Computed values

Within r²SCAN with hybrid band edges, the a-Be<sub>2</sub>Y<sub>2</sub>O<sub>5</sub>/GaN heterojunction (remark: a learned potential made the glass) is found to have a hole barrier height of 1.489 eV.
crystalline NbTaC<sub>2</sub> deposited on a-ZrO<sub>2</sub>, with 4.5 interfacial O atoms per nm² was studied in r²SCAN with HSE06 band edges (remark: a learned potential made the glass; doubtful), where its Schottky barrier Φ<sub>p</sub> equals 4.007 eV.
Within r²SCAN+rVV10 with HSE06 band edges, a Pt (111) contact to monolayer BiOBr (remark: this method failed a lab check: a barrier's change between two contacts, against spectra) is found to have a Schottky barrier Φ<sub>p</sub> of 2.95 eV.
Within r²SCAN with HSE06 band edges, crystalline NbRh deposited on a-HfO<sub>2</sub>, with 7 interfacial O atoms per nm² (remark: a learned potential made the glass; doubtful) is found to have a Schottky barrier Φ<sub>p</sub> of 3.446 eV.
Within r²SCAN+rVV10 with HSE06 band edges, a film of TaMoN (001) on Bi<sub>2</sub>Se<sub>3</sub> (0001) (remark: this method failed a lab check: a barrier's change between two metals on one substrate) is found to have a Schottky barrier Φ<sub>p</sub> of 1.40 eV.
Within r²SCAN with HSE06 band edges, largely disordered Be<sub>3</sub>Mo deposited on a-Al<sub>2</sub>O<sub>3</sub>, with 2 interfacial O atoms per nm² (remark: a learned potential made the glass; doubtful) is found to have a Schottky barrier Φ<sub>p</sub> of 4.301 eV.
Within r²SCAN with hybrid band edges, the a-Ta<sub>0.9</sub>Si<sub>0.1</sub>O<sub>2.45</sub>/GaN heterojunction (remark: a learned potential made the glass) is found to have a hole barrier height of 1.308 eV.
Within r²SCAN with hybrid band edges, the a-Zr<sub>0.6</sub>Hf<sub>0.4</sub>O<sub>2</sub>/4H-SiC heterojunction (remark: a learned potential made the glass) is found to have a hole barrier height of 1.986 eV.
Within r²SCAN with hybrid band edges, the a-Ho<sub>0.6</sub>Hf<sub>0.4</sub>O<sub>1.7</sub>/GaN heterojunction (remark: a learned potential made the glass; 4f levels left out) is found to have a hole barrier height of 1.169 eV.
crystalline TaVN<sub>2</sub> deposited on a-Al<sub>2</sub>O<sub>3</sub>, with 2 interfacial O atoms per nm² was studied in r²SCAN with HSE06 band edges (remark: a learned potential made the glass; doubtful), where its Schottky barrier Φ<sub>p</sub> equals 4.18 eV.
Within r²SCAN with HSE06 band edges, TiY on amorphous Al2O3 (remark: a learned potential made the glass; doubtful) is found to have a Schottky barrier Φ<sub>p</sub> of 4.94 eV.
Within r²SCAN with HSE06 band edges, crystalline Hf3WC4 on amorphous HfSiO4 (remark: a learned potential made the glass; doubtful) is found to have a Schottky barrier Φ<sub>p</sub> of 4.48 eV.
Within r²SCAN with HSE06 band edges, In<sub>3</sub>V deposited on a-SiO<sub>2</sub> (remark: a learned potential made the glass; doubtful) is found to have a Schottky barrier Φ<sub>p</sub> of 5.13 eV.
Within r²SCAN with HSE06 band edges, crystalline AlTc deposited on a-Al<sub>2</sub>O<sub>3</sub>, with 4.5 interfacial O atoms per nm² (remark: a learned potential made the glass; doubtful) is found to have a Schottky barrier Φ<sub>p</sub> of 3.766 eV.
Within r²SCAN with hybrid band edges, the a-La<sub>0.6</sub>Hf<sub>0.4</sub>O<sub>1.46</sub>N<sub>0.16</sub>/4H-SiC heterojunction (remark: a learned potential made the glass) is found to have a hole barrier height of 1.124 eV.
the a-Dy<sub>0.7</sub>Ga<sub>0.3</sub>O<sub>1.5</sub>/GaN heterojunction was studied in r²SCAN with hybrid band edges (remark: a learned potential made the glass; 4f levels left out), where its hole barrier height equals 1.251 eV.
a Bi (01-12) contact to monolayer BiOI was studied in r²SCAN+rVV10 with HSE06 band edges (remark: this method failed a lab check: a barrier's change between two contacts, against spectra), where its Schottky barrier Φ<sub>p</sub> equals 2.386 eV.
Zr3Al on amorphous HfSiO4 was studied in r²SCAN with HSE06 band edges (remark: a learned potential made the glass; doubtful), where its Schottky barrier Φ<sub>p</sub> equals 4.891 eV.
FeTi deposited on a-Al<sub>2</sub>O<sub>3</sub> was studied in r²SCAN with HSE06 band edges (remark: a learned potential made the glass; doubtful), where its Schottky barrier Φ<sub>p</sub> equals 4.829 eV.
W<sub>3</sub>Al deposited on a-HfO<sub>2</sub> was studied in r²SCAN with HSE06 band edges (remark: a learned potential made the glass; doubtful), where its Schottky barrier Φ<sub>p</sub> equals 4.21 eV.
the a-Ga<sub>0.7</sub>Y<sub>0.3</sub>O<sub>1.5</sub>/GaN heterojunction was studied in r²SCAN with hybrid band edges (remark: a learned potential made the glass), where its hole barrier height equals 1.214 eV.
Within r²SCAN with HSE06 band edges, crystalline V<sub>3</sub>Ag deposited on a-Al<sub>2</sub>O<sub>3</sub>, with 7 interfacial O atoms per nm² (remark: a learned potential made the glass; doubtful) is found to have a Schottky barrier Φ<sub>p</sub> of 4.132 eV.
Within r²SCAN with HSE06 band edges, crystalline WN on amorphous ZrO2 with 2 O/nm² between them (remark: a learned potential made the glass; doubtful) is found to have a Schottky barrier Φ<sub>p</sub> of 3.863 eV.
Within r²SCAN with hybrid band edges, the a-GaScO<sub>3</sub>/4H-SiC heterojunction (remark: a learned potential made the glass) is found to have a hole barrier height of 2.142 eV.